Task: estimate the r2SCAN+rVV10 with HSE06 band edges result for the cubic MgAl2O4(110)/cubic BP(110) interface.
Answer: valence band offset Ev(film) − Ev(substrate) -3.37 eV and conduction band offset Ec(film) − Ec(substrate) 1.95 eV

Task: estimate the r2SCAN+rVV10 with HSE06 band edges result for the cubic InP(110)/tetragonal ZnGeAs2(101) interface.
Answer: valence band offset Ev(film) − Ev(substrate) -0.48 eV and conduction band offset Ec(film) − Ec(substrate) -0.11 eV

Q: What does r2SCAN+rVV10 with HSE06 band edges give for Pbcm CaNb2O4(100) on Fm-3m PbS(100)?
A: The valence band offset Ev(film) − Ev(substrate) is 0.34 eV.

Q: What does r2SCAN+rVV10 with HSE06 band edges give for the orthorhombic Mg2SiO4(101)/hexagonal ZnO(10-10) interface?
A: The valence band offset Ev(film) − Ev(substrate) is -0.920 eV and the conduction band offset Ec(film) − Ec(substrate) is 3.34 eV.

Q: What does r2SCAN+rVV10 with HSE06 band edges give for P-4m2 AlInAs2(001) [zincblende (100)] on P-3m1 MgBe2N2(10-11)?
A: The valence band offset Ev(film) − Ev(substrate) is 0.901 eV and the conduction band offset Ec(film) − Ec(substrate) is -3.13 eV.

Task: estimate the hybrid DFT (HSE06) result for the tetragonal Si3Ge(112) [diamond structure (110)]/cubic GaAs(110) interface (remark: not checked against measurements).
Answer: valence band offset Ev(film) − Ev(substrate) 0.03 eV and conduction band offset Ec(film) − Ec(substrate) -0.46 eV

Task: estimate the r2SCAN+rVV10 with HSE06 band edges result for the orthorhombic Bi2S3(100)/tetragonal BaSrTi2O6(100) [perovskite (110)] interface.
Answer: valence band offset Ev(film) − Ev(substrate) 1.19 eV

Q: What does r2SCAN+rVV10 with HSE06 band edges give for the monoclinic ScNbO4(010)/monoclinic LaVO4(001) interface?
A: The valence band offset Ev(film) − Ev(substrate) is 0.21 eV and the conduction band offset Ec(film) − Ec(substrate) is 0.23 eV.

Q: What does r2SCAN+rVV10 with HSE06 band edges give for the tetragonal HgI2(001)/monoclinic LiTa3O8(010) interface?
A: The valence band offset Ev(film) − Ev(substrate) is 1.40 eV and the conduction band offset Ec(film) − Ec(substrate) is -1.73 eV.

Task: estimate the r2SCAN+rVV10 with HSE06 band edges result for the tetragonal SrO2(001)/cubic GeTe(110) interface.
Answer: valence band offset Ev(film) − Ev(substrate) -1.82 eV and conduction band offset Ec(film) − Ec(substrate) 2.61 eV

Q: What does r2SCAN+rVV10 with HSE06 band edges give for the tetragonal CoF2(101)/hexagonal BaNiO3(10-10) interface?
A: The valence band offset Ev(film) − Ev(substrate) is -0.10 eV and the conduction band offset Ec(film) − Ec(substrate) is 1.67 eV.

Task: estimate the r2SCAN+rVV10 with dielectric-dependent hybrid r2SCAN band edges result for F-43m AlAs(110) on I-42d CuInS2(110), fit 3 (remark: this method missed its lab check).
Answer: valence band offset Ev(film) − Ev(substrate) -0.13 eV and conduction band offset Ec(film) − Ec(substrate) 0.95 eV